PBEsol gives Li6PtSi2 in #156 a total spin moment of 0.00 μB per formula unit.
r2SCAN+rVV10 predicts that Sc2GeSe4 in #227 has a total spin moment of 0.00 μB per formula unit.
r²SCAN gives Ni2Ga2S5 in #164 a total spin moment of 0.00 μB per formula unit.
r²SCAN gives ScZr2N4 in #122 a total spin moment of 0.00 μB per formula unit.
r2SCAN+rVV10 predicts that Na2CdGeSe4 in #121 has a total spin moment of 0.00 μB per formula unit.
r²SCAN predicts that SrLaCuGaO5 in #8 has a total spin moment of 0.00 μB per formula unit.
r²SCAN gives Rb2Te3 in #62 a total spin moment of 0.00 μB per formula unit.
r2SCAN+rVV10 gives SrZnAs2 in #11 a total spin moment of 0.00 μB per formula unit.
r2SCAN+U gives Sr2OsVO6 in #12 a total spin moment of 1.0 μB per formula unit.
r²SCAN predicts that Na6ScNb3Si6O24 in #1 has a total spin moment of 0.00 μB per formula unit.
r2SCAN+rVV10 gives LiFeTiO4 in #74 a total spin moment of 0.00 μB per formula unit.
r²SCAN gives Hf4N3 in #12 a total spin moment of 0.00 μB per formula unit.
PBE gives CrAu in #123 a total spin moment of 0.00 μB per formula unit.
vdW-DF gives LiV2O4 in #10 a total spin moment of 3.00 μB per formula unit.
PBE predicts that LiSi2BO6 in #5 has a total spin moment of 0.00 μB per formula unit.
r²SCAN predicts that Pd6CoNi2Sn3 in C2/m (remark: another spin order may be lower) has a total spin moment of 1.65 μB per formula unit.
r²SCAN predicts that AgCdAlTe3 in #122 has a total spin moment of 0.00 μB per formula unit.
r2SCAN+rVV10 predicts that Hf4WC4N in I4/m has a total spin moment of 0.00 μB per formula unit.
PBE+U gives Tl2NiAlF7 in #74 a total spin moment of 0.00 μB per formula unit.
r2SCAN+rVV10 gives ScZrRe in #107 a total spin moment of 0.00 μB per formula unit.
r2SCAN+rVV10 gives TlNpSnBr6 in #163 a total spin moment of 4.00 μB per formula unit.
r2SCAN+rVV10 predicts that Ce3Pd3Bi4 in #220 (remark: the magnetic order is undecided) has a total spin moment of 0.81 μB per formula unit.
r2SCAN+rVV10 gives Hf2NbO6Br in P1 a total spin moment of 0.00 μB per formula unit.
SOGGA predicts that LaMn2 in #227 (remark: not the ground state) has a total spin moment of 3.99 μB per formula unit.